According to DFT-r2SCAN, MgCuP in Pnma has a root-mean-square displacement of magnesium atoms along a at 298 K of 0.097 Å, an rms displacement u_rms of Mg along [010] at T = 298 K of 0.098 Å, a root mean square atomic displacement (Mg, ∥ c, 298 K) of 0.087 Å, a root-mean-square displacement of copper atoms along a at 298 K of 0.114 Å, an rms displacement u_rms of Cu along [010] at T = 298 K of 0.104 Å and a root mean square atomic displacement (Cu, ∥ c, 298 K) of 0.096 Å.